DFT results

When NdCoSi (space group P4/nmm) is calculated with r²SCAN (remark: 4f moments left out), the total moment μ_tot is 0.00 μB per formula unit.
We ran r²SCAN on PbCuEr (space group P6_3mc) (remark: 4f moments left out) and found that its total moment μ_tot is 0.00 μB per formula unit.
When In3Zr (space group I4/mmm) is calculated with r2SCAN+rVV10, the total moment μ_tot is 0.00 μB per formula unit.
When Zn7Cu4PdRh4Ge2 (space group P4/mmm) is calculated with r2SCAN+rVV10, the total moment μ_tot is 0.00 μB per formula unit.
We ran HSE on SnMnBaSb (space group Cmcm) (remark: another spin order may be lower) and found that its total moment μ_tot is 4.56 μB per formula unit.
We ran r2SCAN+rVV10 on AuPdSe4 (space group P2/m) and found that its total moment μ_tot is 0.00 μB per formula unit.
When LuPtSi (space group F-43m) is calculated with r²SCAN, the total moment μ_tot is 0.00 μB per formula unit.
We ran r²SCAN on Cr4MgS8 (space group R3m) and found that its total moment μ_tot is 10.00 μB per formula unit.
We ran r²SCAN on Re2TaTi (space group Fm-3m) and found that its total moment μ_tot is 0.00 μB per formula unit.
We ran r²SCAN on Sr2BN5 (space group R-3m) and found that its total moment μ_tot is 0.00 μB per formula unit.
We ran r2SCAN+rVV10 on Mo2PTe2 (space group R-3m) (remark: another spin order may be lower) and found that its total moment μ_tot is 1.1 μB per formula unit.
We ran r²SCAN on RbNbO3 (space group C2/m) and found that its total moment μ_tot is 0.00 μB per formula unit.
When infinite-layer barium cuprate is calculated with r2SCAN+U, the total moment μ_tot is 0.00 μB per formula unit.
We ran HSE on RuLi4O4 (space group I4/m) (remark: another spin order may be lower) and found that its total moment μ_tot is 2.89 μB per formula unit.
When MgMnFe4O8 (space group F-43m) is calculated with PBE+U (remark: another spin order may be lower), the total moment μ_tot is 14.99 μB per formula unit.
We ran GGA-PBE on SnRh2U2 (space group P4/mbm) and found that its total moment μ_tot is 0.00 μB per formula unit.
We ran r2SCAN+U on Nb2Fe2Pb3BaO12 (space group Aem2) and found that its total moment μ_tot is 0.00 μB per formula unit.
When C16TeS2 (space group P1) is calculated with r2SCAN+rVV10, the total moment μ_tot is 0.00 μB per formula unit.
When kotoite-type manganese orthoborate is calculated with r²SCAN, the total moment μ_tot is 0.00 μB per formula unit.
We ran r²SCAN on Rh3Th2Ge5 (space group Ibam) and found that its total moment μ_tot is 0.00 μB per formula unit.
When W2La3N7 (space group Fmm2) is calculated with r2SCANh, the total moment μ_tot is 0.00 μB per formula unit.
We ran GGA-PBEsol on GaNiPtIr (space group P4/nmm) (remark: another spin order may be lower) and found that its total moment μ_tot is 0.97 μB per formula unit.
When CrPt6Ga (space group P4/mmm) is calculated with OFR2, the total moment μ_tot is 2.66 μB per formula unit.
When PdRh3Ba2H (space group R3m) is calculated with r²SCAN, the total moment μ_tot is 0.00 μB per formula unit.
We ran LAK on NaLiMn2Se4 (space group Pm) (remark: another spin order may be lower) and found that its total moment μ_tot is 8.0 μB per formula unit.
We ran r2SCAN+U+rVV10 on MnBaKCl5 (space group C2/c) and found that its total moment μ_tot is 5.00 μB per formula unit.
When MoBa2N3 (space group Cmce) is calculated with r²SCAN, the total moment μ_tot is 0.00 μB per formula unit.
We ran r2SCAN+U on VZnO3 (space group Cmcm) and found that its total moment μ_tot is 1.0 μB per formula unit.
We ran r2SCAN+rVV10 on In5Te (space group P-3m1) and found that its total moment μ_tot is 0.00 μB per formula unit.
When Al4Zr3C6 (space group R-3m) is calculated with r²SCAN, the total moment μ_tot is 0.00 μB per formula unit.
We ran r2SCAN+U on Fe2Na2GeO6 (space group P4_3) and found that its total moment μ_tot is 0.00 μB per formula unit.
We ran r²SCAN on InLu2C (space group P6_3/mmc) and found that its total moment μ_tot is 0.00 μB per formula unit.